DFT results

## Rh2GeP (P21/c)
r²SCAN results
plasma energy: 2.79 eV
RMS Fermi velocity: 5.45 ×10⁵ m/s
λ × ρ0: 36.3 ×10⁻¹⁶ Ω m²
ħω_p,min: 2.03 eV
highest plasma frequency ωp in any direction: 3.62 eV
resistivity × MFP along the best axis: 23.2 ×10⁻¹⁶ Ω m²

## La4Mn3Sb8 (I-42m, tetragonal)
r2SCAN+rVV10 results
plasma energy: 3.26 eV
RMS Fermi velocity: 5.94 ×10⁵ m/s
λ × ρ0: 32.3 ×10⁻¹⁶ Ω m²
ħω_p,min: 0.92 eV
highest plasma frequency ωp in any direction: 3.94 eV
resistivity × MFP along the best axis: 22.9 ×10⁻¹⁶ Ω m²

## CaAu4Ge2 (C2/m, monoclinic)
r²SCAN results
plasma energy: 4.14 eV
RMS Fermi velocity: 8.68 ×10⁵ m/s
λ × ρ0: 26.1 ×10⁻¹⁶ Ω m²
ħω_p,min: 3.06 eV
highest plasma frequency ωp in any direction: 4.98 eV
resistivity × MFP along the best axis: 19.5 ×10⁻¹⁶ Ω m²

## Fe2Rh9Ir (P4/mmm, tetragonal)
r²SCAN results
plasma energy: 4.45 eV
RMS Fermi velocity: 3.23 ×10⁵ m/s
λ × ρ0: 8.90 ×10⁻¹⁶ Ω m²
ħω_p,min: 2.98 eV
highest plasma frequency ωp in any direction: 5.02 eV
resistivity × MFP along the best axis: 7.17 ×10⁻¹⁶ Ω m²

## InV2Cl6 (P-31m, trigonal)
r2SCAN+U+rVV10 results
plasma energy: 0.58 eV
RMS Fermi velocity: 2.81 ×10⁵ m/s
λ × ρ0: 439 ×10⁻¹⁶ Ω m²
ħω_p,min: 0.53 eV
highest plasma frequency ωp in any direction: 0.60 eV
resistivity × MFP along the best axis: 426 ×10⁻¹⁶ Ω m²

## HfPd8Ga2 (C2/m, monoclinic)
r²SCAN results
plasma energy: 3.87 eV
RMS Fermi velocity: 4.56 ×10⁵ m/s
λ × ρ0: 16.2 ×10⁻¹⁶ Ω m²
ħω_p,min: 3.44 eV
highest plasma frequency ωp in any direction: 4.22 eV
resistivity × MFP along the best axis: 13.7 ×10⁻¹⁶ Ω m²

## Fr2TaPo3O12 (R-3m, rhombohedral)
r²SCAN results
plasma energy: 1.61 eV
RMS Fermi velocity: 3.16 ×10⁵ m/s
λ × ρ0: 62.5 ×10⁻¹⁶ Ω m²
ħω_p,min: 1.55 eV
highest plasma frequency ωp in any direction: 1.73 eV
resistivity × MFP along the best axis: 47.4 ×10⁻¹⁶ Ω m²

## NbCu (Cmcm, orthorhombic)
r²SCAN results
plasma energy: 5.54 eV
RMS Fermi velocity: 5.28 ×10⁵ m/s
λ × ρ0: 9.10 ×10⁻¹⁶ Ω m²
ħω_p,min: 3.58 eV
highest plasma frequency ωp in any direction: 7.01 eV
resistivity × MFP along the best axis: 6.46 ×10⁻¹⁶ Ω m²

## Fe4Ni15Zn (P4/mmm, tetragonal)
r²SCAN results
plasma energy: 5.59 eV
RMS Fermi velocity: 5.08 ×10⁵ m/s
λ × ρ0: 10.4 ×10⁻¹⁶ Ω m²
ħω_p,min: 5.47 eV
highest plasma frequency ωp in any direction: 5.64 eV
resistivity × MFP along the best axis: 9.81 ×10⁻¹⁶ Ω m²

## TiMoB2 (Pmc21, orthorhombic)
r²SCAN results
plasma energy: 2.82 eV
RMS Fermi velocity: 4.45 ×10⁵ m/s
λ × ρ0: 29.5 ×10⁻¹⁶ Ω m²
ħω_p,min: 2.49 eV
highest plasma frequency ωp in any direction: 3.13 eV
resistivity × MFP along the best axis: 23.5 ×10⁻¹⁶ Ω m²

## TiCoPtZn (F-43m)
r²SCAN results
plasma energy: 3.39 eV
RMS Fermi velocity: 4.36 ×10⁵ m/s
λ × ρ0: 19.0 ×10⁻¹⁶ Ω m²

## LiPaNi4 (F-43m, cubic)
r²SCAN results
plasma energy: 1.37 eV
RMS Fermi velocity: 2.01 ×10⁵ m/s
λ × ρ0: 55.6 ×10⁻¹⁶ Ω m²

## Sr2GaBiP (P21/m, monoclinic)
r2SCAN+rVV10 results
plasma energy: 2.26 eV
RMS Fermi velocity: 3.81 ×10⁵ m/s
λ × ρ0: 39.2 ×10⁻¹⁶ Ω m²
ħω_p,min: 0.70 eV
highest plasma frequency ωp in any direction: 3.45 eV
resistivity × MFP along the best axis: 17.4 ×10⁻¹⁶ Ω m²

## La2Fe2I (P63/mmc, hexagonal)
r2SCAN+rVV10 results
plasma energy: 1.96 eV
RMS Fermi velocity: 3.36 ×10⁵ m/s
λ × ρ0: 44.4 ×10⁻¹⁶ Ω m²
ħω_p,min: 0.34 eV
highest plasma frequency ωp in any direction: 2.39 eV
resistivity × MFP along the best axis: 30.1 ×10⁻¹⁶ Ω m²

## ScZr5Ru4 (P4/mmm)
r²SCAN results
plasma energy: 2.92 eV
RMS Fermi velocity: 3.75 ×10⁵ m/s
λ × ρ0: 24.1 ×10⁻¹⁶ Ω m²
ħω_p,min: 2.39 eV
highest plasma frequency ωp in any direction: 3.16 eV
resistivity × MFP along the best axis: 21.1 ×10⁻¹⁶ Ω m²

## Y2ScTe4 (C2/m)
r2SCAN+rVV10 results
plasma energy: 1.12 eV
RMS Fermi velocity: 2.45 ×10⁵ m/s
λ × ρ0: 103 ×10⁻¹⁶ Ω m²
ħω_p,min: 0.42 eV
highest plasma frequency ωp in any direction: 1.69 eV
resistivity × MFP along the best axis: 49.4 ×10⁻¹⁶ Ω m²

## Mn4Zn2CN (P-3m1, trigonal)
r²SCAN results
plasma energy: 2.75 eV
RMS Fermi velocity: 2.45 ×10⁵ m/s
λ × ρ0: 17.7 ×10⁻¹⁶ Ω m²
ħω_p,min: 1.57 eV
highest plasma frequency ωp in any direction: 3.19 eV
resistivity × MFP along the best axis: 13.7 ×10⁻¹⁶ Ω m²

## HfTa4W (C2/m, monoclinic)
r²SCAN results
plasma energy: 6.01 eV
RMS Fermi velocity: 4.63 ×10⁵ m/s
λ × ρ0: 6.71 ×10⁻¹⁶ Ω m²
ħω_p,min: 5.12 eV
highest plasma frequency ωp in any direction: 7.11 eV
resistivity × MFP along the best axis: 4.77 ×10⁻¹⁶ Ω m²

## ScMgSn (P4/nmm, tetragonal)
r²SCAN results
plasma energy: 2.65 eV
RMS Fermi velocity: 3.53 ×10⁵ m/s
λ × ρ0: 25.4 ×10⁻¹⁶ Ω m²
ħω_p,min: 2.01 eV
highest plasma frequency ωp in any direction: 2.93 eV
resistivity × MFP along the best axis: 20.9 ×10⁻¹⁶ Ω m²

## antiperovskite Ni3ZnC
r²SCAN results
plasma energy: 3.72 eV
RMS Fermi velocity: 2.54 ×10⁵ m/s
λ × ρ0: 10.6 ×10⁻¹⁶ Ω m²

## LaNi6As4 (P-6m2, hexagonal)
r²SCAN results
plasma energy: 3.24 eV
RMS Fermi velocity: 3.66 ×10⁵ m/s
λ × ρ0: 18.0 ×10⁻¹⁶ Ω m²
ħω_p,min: 2.80 eV
highest plasma frequency ωp in any direction: 3.98 eV
resistivity × MFP along the best axis: 12.2 ×10⁻¹⁶ Ω m²

## EuThPd2 (P21/m, monoclinic)
r²SCAN results
plasma energy: 2.95 eV
RMS Fermi velocity: 3.36 ×10⁵ m/s
λ × ρ0: 20.5 ×10⁻¹⁶ Ω m²
ħω_p,min: 2.45 eV
highest plasma frequency ωp in any direction: 3.36 eV
resistivity × MFP along the best axis: 15.9 ×10⁻¹⁶ Ω m²

## Ba3Mg4In2 (C2/m)
r²SCAN results
plasma energy: 2.43 eV
RMS Fermi velocity: 3.15 ×10⁵ m/s
λ × ρ0: 29.6 ×10⁻¹⁶ Ω m²
ħω_p,min: 2.35 eV
highest plasma frequency ωp in any direction: 2.50 eV
resistivity × MFP along the best axis: 28.0 ×10⁻¹⁶ Ω m²

## Ca3Pt7Zn2 (R-3m, rhombohedral)
r²SCAN results
plasma energy: 3.22 eV
RMS Fermi velocity: 3.75 ×10⁵ m/s
λ × ρ0: 19.1 ×10⁻¹⁶ Ω m²
ħω_p,min: 2.30 eV
highest plasma frequency ωp in any direction: 3.59 eV
resistivity × MFP along the best axis: 15.8 ×10⁻¹⁶ Ω m²